First-principles data

r2SCAN predicts that MnVWTe$_6$ (P3m1) has a volume of 27.8 Å³ per atom.
r²SCAN+rVV10 gives F-43m AlP(110) on Immm Sr2PdO3(001) a work of separation of 1.07 J/m², a shortest distance across of 1.82 Å and an interface dipole of 3.47 eV.
r²SCAN+rVV10 gives Rb$_2$KAs$_2$Cl$_9$ (P321) a bulk over shear modulus of 1.89, a longitudinal sound speed of 3.26 km/s, a transverse sound speed of 1.81 km/s, a mean sound speed of 2.02 km/s, a Debye temperature of 199 K and a minimum lattice thermal conductivity of 0.42 W/(m K).
N12 predicts that IrGe$_4$ (P3$_1$21) (-3% biaxial strain in the (0001) plane) has a density of states within about 0.4 eV of the Fermi level of 0.259 states/eV per atom.
r2SCAN predicts that a (100)-oriented surface of Y$_2$HfO$_5$ (Cmcm) (outermost layer Y$_2$HfO$_5$, subsurface Y$_2$HfO$_5$) has an outer atoms move out from slab middle (Y) of -0.01 Å and an outer atoms move out from slab middle (Hf) of -0.22 Å.
r2SCAN gives La$_3$MgAl$_2$ (P$\bar{3}$m1) a mean Bader basin volume (La) of 27.3 Å³, a mean Bader basin volume (Mg) of 21.1 Å³ and a mean Bader basin volume (Al) of 34.9 Å³.
r²SCAN+rVV10 predicts that magnesium silicon arsenide (110) covered by nickel disilicide (111) has a shortest distance across of 2.33 Å and an interface dipole of 0.413 eV.
r²SCAN+rVV10 predicts that Cs$_3$Rb$_2$BaBr$_6$ (C2/m) has an electrons per atom (filled shells, Br 4p) of 5.8 and a band centre from the Fermi level (filled shells, Br 4p) of -5.82 eV.